Calculated properties

[r²SCAN] HfCrFe in Imma: mean Bader charge (Hf) = 1.24 e, mean Bader charge (Cr) = -0.30 e, mean Bader charge (Fe) = -0.94 e
[r²SCAN] Sc3Mg2Pd3 in P63/mcm: mean Bader charge (Sc) = 1.39 e, mean Bader charge (Mg) = 1.51 e, mean Bader charge (Pd) = -2.40 e
[r2SCAN+rVV10] Ce3 K4 Li1 Se8 in R-3m, rhombohedral: mean Bader charge (K) = 0.80 e, mean Bader charge (Li) = 0.91 e, mean Bader charge (Ce) = 1.86 e, mean Bader charge (Se) = -1.21 e
[r²SCAN] Al1 Ca1 Pt2 in Pmmn, orthorhombic: mean Bader charge (Ca) = 1.46 e, mean Bader charge (Pt) = -1.72 e, mean Bader charge (Al) = 1.98 e
[r2SCAN+rVV10] C6H9N15O4 in P-1, triclinic: mean Bader charge (C) = 1.24 e, mean Bader charge (H) = 0.50 e, mean Bader charge (O) = -0.51 e, mean Bader charge (N) = -0.66 e
[r²SCAN] As2 Au1 Ca2 Pd1 in P-6m2, hexagonal: mean Bader charge (Ca) = 1.47 e, mean Bader charge (Pd) = -0.66 e, mean Bader charge (Au) = -0.73 e, mean Bader charge (As) = -0.78 e
[r²SCAN] Ca1 Sn9 Sr2 in P4/mmm, tetragonal: mean Bader charge (Sr) = 1.28 e, mean Bader charge (Ca) = 1.33 e, mean Bader charge (Sn) = -0.43 e
[r²SCAN] Al3 Au1 Ti2 in P63/mmc, hexagonal: mean Bader charge (Ti) = 1.05 e, mean Bader charge (Au) = -3.49 e, mean Bader charge (Al) = 0.46 e
[r2SCAN+rVV10] Hf1 Li2 Rb2 Se4 in C2/m, monoclinic: mean Bader charge (Rb) = 0.79 e, mean Bader charge (Li) = 0.86 e, mean Bader charge (Hf) = 2.14 e, mean Bader charge (Se) = -1.36 e
[r²SCAN] Cd1 K1 O4 P1 in Cmcm, orthorhombic: mean Bader charge (K) = 0.85 e, mean Bader charge (Cd) = 1.42 e, mean Bader charge (P) = 3.85 e, mean Bader charge (O) = -1.53 e
[r2SCAN+rVV10] Rb3MnS3 in P21/c: mean Bader charge (Rb) = 0.80 e, mean Bader charge (Mn) = 1.20 e, mean Bader charge (S) = -1.20 e
[r²SCAN] ordered SrZr0.25Ti0.75O3 in P4/mmm, tetragonal: mean Bader charge (Sr) = 1.64 e, mean Bader charge (Zr) = 2.65 e, mean Bader charge (Ti) = 2.34 e, mean Bader charge (O) = -1.35 e
[r²SCAN] P1 Ru2 Si1 Y1 in I4mm, tetragonal: mean Bader charge (Y) = 1.77 e, mean Bader charge (Ru) = -0.74 e, mean Bader charge (Si) = 0.48 e, mean Bader charge (P) = -0.77 e
[r2SCAN+rVV10] Bi1 K3 S6 Y2 in C2/m, monoclinic: mean Bader charge (K) = 0.80 e, mean Bader charge (Y) = 2.04 e, mean Bader charge (Bi) = 1.39 e, mean Bader charge (S) = -1.31 e
[r²SCAN] Mn2 Ni15 Sc2 in R-3m, rhombohedral: mean Bader charge (Sc) = 1.68 e, mean Bader charge (Mn) = 0.60 e, mean Bader charge (Ni) = -0.30 e
[r2SCAN+rVV10] Ag2 Ba1 Te2 in P-1, triclinic: mean Bader charge (Ag) = 0.12 e, mean Bader charge (Ba) = 1.39 e, mean Bader charge (Te) = -0.81 e
[r2SCAN+rVV10] C18H48Si4Sn in R3, rhombohedral: mean Bader charge (Sn) = -0.05 e, mean Bader charge (Si) = 2.17 e, mean Bader charge (C) = -0.50 e, mean Bader charge (H) = 0.01 e
[r²SCAN] Ga4 Sn1 in C2/m, monoclinic: mean Bader charge (Ga) = -0.06 e, mean Bader charge (Sn) = 0.25 e
[r2SCAN+rVV10] Ag1 Ba1 Se2 Te1 Y1 in Cmcm, orthorhombic: mean Bader charge (Ag) = 0.03 e, mean Bader charge (Ba) = 1.45 e, mean Bader charge (Y) = 1.94 e, mean Bader charge (Te) = -1.00 e, mean Bader charge (Se) = -1.21 e
[r²SCAN] Er2 Ge5 Ru3 in Ibam, orthorhombic: mean Bader charge (Er) = 1.67 e, mean Bader charge (Ru) = -0.76 e, mean Bader charge (Ge) = -0.21 e
[r²SCAN] Fe4 Mn1 Sc1 in F-43m, cubic: mean Bader charge (Sc) = 1.51 e, mean Bader charge (Mn) = 0.29 e, mean Bader charge (Fe) = -0.45 e
[r²SCAN] Ga1 Ni2 Zr1 in P63/mmc, hexagonal: mean Bader charge (Ni) = -0.82 e, mean Bader charge (Zr) = 1.66 e, mean Bader charge (Ga) = -0.01 e
[r2SCAN+rVV10] C10H10Cl6N2Os in Ibam, orthorhombic: mean Bader charge (N) = -1.36 e, mean Bader charge (H) = 0.23 e, mean Bader charge (Os) = 1.53 e, mean Bader charge (C) = 0.20 e, mean Bader charge (Cl) = -0.53 e
[r²SCAN] In2 Mg1 Sn6 in C2/m, monoclinic: mean Bader charge (Mg) = 1.53 e, mean Bader charge (In) = 0.24 e, mean Bader charge (Sn) = -0.34 e